[DFT-r2SCAN] HfTi₇B₄N₄ in Cm, #8: cell volume V = 332.6 Å³, number of formula units Z = 2
[DFT-HSE06] Sr₄Ga₆O₁₂(O₂) in R3m, #160: cell volume V (hexagonal axes) = 1225 Å³, number of formula units Z = 3
[SevenNet-0 (machine-learned potential)] In₂Ga₅As₅Sb₂ in R3m, #160: cell volume V (hexagonal axes, Z = 3) = 1143 Å³, volume per atom = 27.22 Å³
[DFT-r2SCAN] ZrHf₂CN₂ in Imm2, #44: cell volume V (Z = 2) = 144.9 Å³
[LAK] Zr₄CSb₂P in P-3m1, #164: cell volume V (8 atoms) = 161.6 Å³
[DFT-HSE06] Rb₃La₂Ta₃O₁₂ in Ia-3d, #230: cell volume V (160 atoms) = 3005 Å³
[r2SCAN+rVV10] AuIn31Sb32 in P-43m: cell volume V = 2205 Å³, number of formula units Z = 1
[DFT-r2SCAN] NiRe₂O₆ in P2₁/c, #14: cell volume V = 190.3 Å³, number of formula units Z = 2